copper was studied in rSCAN, where its electronic density of states near the Fermi level (within about 0.4 eV) equals 0.301 states/eV per atom.
Within r2SCAN meta-GGA, InNaTe₄Zn₂ [Pmn2₁] is found to have a ρ_calc of 4.88 g cm⁻³, an energy above the convex hull of competing phases of 35 meV atom⁻¹ and a cohesive energy of the solid of 2.56 eV per atom.
Within LAK, Ni₂Sn₂TiZr [P-4m2] is found to have a hole conductivity effective mass (directional harmonic mean) of 0.708 mₑ.
Within r2SCAN meta-GGA, CdLa₂O₂Se₂ [P4₂/nmc] (remark: without LO-TO splitting) is found to have a top zone-centre optical mode of 536 cm^-1.
vacancy-ordered double perovskite rubidium hexabromopalladate(IV) was studied in r2SCAN meta-GGA, where its calculated band-gap energy equals 0.69 eV.
A (211) slab of Ni₂ScY [Fm-3m] (no spin) was studied in DFT (PBE), where its work function equals 3.18 eV.
KCoF4 [Cmcm] was studied in r2SCAN+U, where its volume per atom equals 14.8 Å³/atom.
Within r2SCAN+rVV10 fit to orders, LiMnSb [P4/nmm] (transition: Néel) is found to have a Curie–Weiss temperature Θ_CW from exchange parameters fitted to magnetic orderings of -1431 K.